Calculated properties

r²SCAN predicts that TbGa<sub>3</sub> [P6<sub>3</sub>/mmc] has a nearest neighbours (Ga–Ga) of 2.73 Å and a nearest neighbours (Tb–Ga) of 3.04 Å.
r²SCAN predicts that Cu<sub>2</sub>MnSn<sub>3</sub>S<sub>8</sub> [R-3m] has a nearest neighbours (Cu–S) of 2.28 Å, a nearest neighbours (Mn–S) of 2.55 Å and a nearest neighbours (Sn–S) of 2.57 Å.
r²SCAN predicts that LaScW<sub>2</sub>C<sub>3</sub> [Cm] has a nearest neighbours (W–C) of 2.03 Å, a nearest neighbours (Sc–C) of 2.30 Å and a nearest neighbours (La–C) of 2.60 Å.
r²SCAN+rVV10 gives FrYS<sub>4</sub> [P4/nbm] a nearest neighbours (S–S) of 2.10 Å, a nearest neighbours (Y–S) of 2.85 Å and a nearest neighbours (Fr–S) of 3.63 Å.
r²SCAN gives Sc<sub>2</sub>MgPd<sub>5</sub> [Pbam] a nearest neighbours (Mg–Pd) of 2.67 Å and a nearest neighbours (Sc–Pd) of 2.73 Å.
r²SCAN gives Hf<sub>3</sub>ZnGa<sub>3</sub> [C2/m] a nearest neighbours (Zn–Ga) of 2.41 Å, a nearest neighbours (Ga–Ga) of 2.49 Å and a nearest neighbours (Hf–Ga) of 2.76 Å.
r²SCAN gives Ca2NiRh3Si4 [P-4m2] a nearest neighbours (Ni–Si) of 2.37 Å, a nearest neighbours (Rh–Si) of 2.37 Å and a nearest neighbours (Ca–Rh) of 3.10 Å.
r²SCAN+rVV10 gives C<sub>17</sub>H<sub>14</sub>O<sub>3</sub> [P-1] a nearest neighbours (C–H) of 1.08 Å, a nearest neighbours (C–O) of 1.23 Å and a nearest neighbours (C–C) of 1.35 Å.
r²SCAN+rVV10 predicts that Fr3LaCl6 [P42/m] has a nearest neighbours (La–Cl) of 2.77 Å and a nearest neighbours (Fr–Cl) of 3.47 Å.
r²SCAN gives TiPd<sub>14</sub>Cu [P4/mmm] a nearest neighbours (Pd–Pd) of 2.70 Å, a nearest neighbours (Ti–Pd) of 2.70 Å and a nearest neighbours (Pd–Cu) of 2.71 Å.
r²SCAN gives Sr<sub>2</sub>Ca<sub>8</sub>Mg [C2/m] a nearest neighbours (Ca–Mg) of 3.43 Å, a nearest neighbours (Ca–Ca) of 3.71 Å and a nearest neighbours (Sr–Ca) of 3.86 Å.
r²SCAN predicts that RaZrO<sub>3</sub> [Pm-3m] has a nearest neighbours (Zr–O) of 2.12 Å and a nearest neighbours (Ra–O) of 3.00 Å.